Computed values

## bilayer with PbI2 on top of MoO3
HSE06 with r²SCAN's spin-orbit shift results
remark: unreliable, as it has next to no gap
calculated energy gap of MoO3: 3.04 eV
calculated energy gap of PbI2: 2.54 eV

## bilayer with Mo0.5W0.5Se2 on top of HfS2
HSE06 with r²SCAN's spin-orbit shift results
calculated energy gap of HfS2: 2.01 eV
calculated energy gap of Mo0.5W0.5Se2: 1.76 eV

## bilayer with LaOI on top of WS2
HSE06 with r²SCAN's spin-orbit shift results
calculated energy gap of WS2: 2.04 eV
calculated energy gap of LaOI: 4.50 eV

## bilayer with GaSe on top of PbI2
HSE06 with r²SCAN's spin-orbit shift results
calculated energy gap of PbI2: 2.54 eV
calculated energy gap of GaSe: 2.98 eV

## bilayer with MoSeTe on top of PtTeSe
HSE06 with r²SCAN's spin-orbit shift results
calculated energy gap of PtTeSe: 1.131 eV
calculated energy gap of MoSeTe: 1.592 eV

## bilayer with Mo0.75W0.25Te2 on top of WSe2
HSE06 with r²SCAN's spin-orbit shift results
calculated energy gap of WSe2: 1.720 eV
calculated energy gap of Mo0.75W0.25Te2: 1.328 eV

## bilayer with BN on top of CdPSe3
HSE06 with r²SCAN's spin-orbit shift results
calculated energy gap of CdPSe3: 2.37 eV
calculated energy gap of BN: 5.65 eV

## bilayer with ScOBr on top of WSeS
HSE06 with r²SCAN's spin-orbit shift results
calculated energy gap of WSeS: 1.90 eV
calculated energy gap of ScOBr: 4.83 eV